First-principles data

Compound	Symmetry	Functional	Result
Al3 Ga1 In3 P7	R3m, rhombohedral	PET-MAD-S 1.6 (machine-learned potential)	cell volume V (hexagonal axes) 951.1 Å³; number of atoms in the cell 42
Ge1 Hg1 O3	R-3c, rhombohedral	PBE0	cell volume V (hexagonal axes, Z = 6) 318.8 Å³